DFT results

At the DFT (PBEsol) level, GaCaGeH (P3m1, #156) shows a lowest q = 0 optical phonon frequency ν_opt (minus sign if imaginary) of 149.3 cm⁻¹, a coefficient of linear expansion at room temperature averaged over the three principal axes of 15.63 10⁻⁶/K, a linear thermal expansivity normal to the c-axis at room temperature of 11.26 10⁻⁶/K, a linear thermal expansion coefficient parallel to the c axis at room temperature of 24.37 10⁻⁶/K, a mode-averaged Grüneisen parameter at room temperature of 1.276 and a C_p(300 K) of 79.00 J/(mol K).
According to PET-OMat, harmonic, on a structure that the potential relaxed and DFT didn't, AlUSi (P6/mmm, #191) has an upper-to-lower edge frequency ratio of the lowest phonon band gap (machine-learning potential, 1 if no gap) of 1.2, a vibrational zero-point energy calculated with a machine learning force field of 38.2 meV atom⁻¹ and a vibrational entropy at 298 K by a learned potential of 93.3 J/(mol K).
According to PBEsol, harmonic, at constant volume, Pt3Cs2Se4 (Fmmm, #69) (element: Cs) has an isochoric heat capacity at T = 298 K from harmonic lattice dynamics (DFT-PBEsol) of 216.0 J/(mol K).
According to r2SCAN, harmonic, at constant volume, Ca2Al2B4O11 (P-1, #2) has a r2SCAN harmonic phonon heat capacity at 298 K of 287 J/(mol K).